Q: What does r2SCAN+rVV10 give for a-Sn₀.₇₉W₀.₁₃Ga₀.₀₈O₂.₀₉ (remark: a learned potential made the glass)?
A: The vibrational entropy (300 K) is 2.39 k_B per atom and the zero-point vibrational energy (ZPVE) is 70.3 meV/atom.

Task: estimate the r2SCAN result for B₇Ca₆₈Mg₅Zr₂₀ amorphous alloy (remark: a learned potential made the glass; the alloy has partly unmixed).
Answer: vibrational entropy (300 K) 4.73 k_B per atom and zero-point vibrational energy (ZPVE) 27.3 meV/atom

Task: estimate the r2SCAN+rVV10 result for amorphous Si48Se52 (remark: a learned potential made the glass).
Answer: vibrational entropy (300 K) 3.73 k_B per atom and zero-point vibrational energy (ZPVE) 44.0 meV/atom

Task: estimate the r2SCAN+rVV10 result for a-Hf₀.₅₄Si₀.₂₄Al₀.₁₁Ti₀.₁₁O₁.₉₄₅ (remark: a learned potential made the glass).
Answer: vibrational entropy (300 K) 2.15 k_B per atom and zero-point vibrational energy (ZPVE) 79.6 meV/atom

Q: What does r2SCAN+rVV10 give for amorphous Sn57In35Zn8 oxide (remark: a learned potential made the glass)?
A: The vibrational entropy (300 K) is 2.53 k_B per atom and the zero-point vibrational energy (ZPVE) is 65.2 meV/atom.

Q: What does r2SCAN+rVV10 give for a-Hf₀.₅₃Ta₀.₂₅Si₀.₂₂O₂.₁₂₅ (remark: a learned potential made the glass)?
A: The vibrational entropy (300 K) is 2.30 k_B per atom and the zero-point vibrational energy (ZPVE) is 76.6 meV/atom.

Task: estimate the r2SCAN+rVV10 result for amorphous Ga95Zn5 oxide (remark: a learned potential made the glass).
Answer: vibrational entropy (300 K) 2.30 k_B per atom and zero-point vibrational energy (ZPVE) 71.0 meV/atom

Task: estimate the r2SCAN+rVV10 result for a-Si–N–H (65 at.% Si, 25 at.% N and 10 at.% H, ρ = 2.243 g/cm³) (remark: a learned potential made the glass).
Answer: vibrational entropy (300 K) 1.80 k_B per atom and zero-point vibrational energy (ZPVE) 94.9 meV/atom